Calculated properties

Task: estimate the r2SCAN meta-GGA result for monoclinic Mg₂Ge₂S₃Te₃ [Cm].
Answer: mean nearest-neighbour (NN) distance of sulfur for a coordination number of 3 2.483 Å

Q: What does GGA-PBEsol give for Pt5NiPd4 [P4/mmm]?
A: The volume per atom is 14.3 Å^3/atom.

Task: estimate the HSE06 with spin–orbit coupling result for hole transport in tetragonal LaAgOTe [P4/nmm].
Answer: Seebeck coefficient S at T = 600 K and doping concentration 1e+18 cm⁻³ 522 μV/K, Seebeck coefficient S at T = 600 K and doping concentration 1e+19 cm⁻³ 328 μV/K, Seebeck coefficient S at T = 600 K and doping concentration 1e+20 cm⁻³ 161 μV/K and Seebeck coefficient S at T = 600 K and doping concentration 1e+21 cm⁻³ 66 μV/K

Q: What does r²SCAN+rVV10 give for cubic ZnS(110) with a LaGaO₃(001) overlayer?
A: The work of separation per unit area is 1.20 J m-2, the d_min (film–substrate) is 2.01 Å and the interface dipole is -0.951 eV.

Task: estimate the r²SCAN+rVV10 result for amorphous In72Ga12Sn9Zn7 oxide (remark: a learned potential made the glass).
Answer: harmonic specific heat at 100 K 0.172 J/g·K, harmonic specific heat at 150 K 0.248 J/g·K, harmonic specific heat at 200 K 0.306 J/g·K, harmonic specific heat at 250 K 0.348 J/g·K, harmonic specific heat at 300 K 0.378 J/g·K and harmonic specific heat at 400 K 0.415 J/g·K

Task: estimate the r²SCAN+U and HSE06 result for CaMn2P2 [I4/mmm].
Answer: highest LO frequency of the IR-active modes 327 cm⁻¹

Task: estimate the r2SCAN meta-GGA result for ScInO3 [P63/mmc].
Answer: Pugh's ratio B/G 2.63, longitudinal wave speed c_L 6.92 km/s, shear wave velocity 3.47 km/s, mean sound velocity v_m 3.90 km/s, T_Debye 496 K and glass limit of κ_lat 1.4 W m-1 K-1

Q: What does r2SCAN meta-GGA give for Ga4AsP3 [P-43m]?
A: The asymmetry parameter of the electric field gradient at P is 0.00.

Q: What does GGA-PBEsol give for tetragonal Mo₇Ir [I4/mmm]?
A: The density of electronic states g(E) within roughly 0.2 eV on either side of the Fermi level is 0.985 states/eV per atom, the G_VRH is 114.6 GPa, the polycrystalline Young's modulus (Hill) is 303.5 GPa, the C11 is 444.7 GPa, the C12 is 206.1 GPa and the C13 is 217.2 GPa.

Task: estimate the HSE03 result for rhombohedral CsLi₂BiBr₆ [R3̄].
Answer: computed band gap 4.03 eV

Q: What does r2SCAN meta-GGA give for orthorhombic Pt₂MnSi [Cmcm]?
A: The Pt 5d projected DOS at the Fermi level (states/eV per Pt atom) is 0.14, the Mn 3d projected DOS at the Fermi level (states/eV per Mn atom) is 0.15 and the Si 3p projected DOS at the Fermi level (states/eV per Si atom) is 0.22.

Task: estimate the r²SCAN+U result for cubic K₂YPuO₆ [Fm3̄m].
Answer: convex hull distance ΔE_hull 0.0 meV/atom and crystal density 5.51 g/cm3

Q: What does r2SCAN meta-GGA give for hexagonal Sc₂MgN [P6₃/mmc]?
A: The formation energy is -1.07 eV atom⁻¹.

Q: What does HSE06 hybrid DFT give for hexagonal KCa(CO₃)F (potassium calcium carbonate fluoride) [P6̄m2]?
A: The computed band gap is 6.17 eV.

Q: What does r2SCAN meta-GGA give for monoclinic ZrCu₃Ga [P2₁/m]?
A: The reflectivity at 450 nm is 49 %, the reflectivity at 550 nm is 51 %, the reflectivity at 633 nm is 57 % and the reflectivity at 650 nm is 57 %.

Task: estimate the HSE06 hybrid DFT result for orthorhombic MnCo₂Sn₃ [Cmmm] (+2% biaxial strain in the (100) plane) (remark: doubtful: it relaxed to a cell whose proportions differ from the given one's by over 8%).
Answer: density of electronic states g(E) within roughly 0.2 eV on either side of the Fermi level 0.271 states/eV per atom, near-E_F spin polarization 27.73 %, largest on-site spin moment 4.063 μ_B, strain energy 6.487 meV/atom and ⟨σ_∥⟩ (tension positive) 2.654 GPa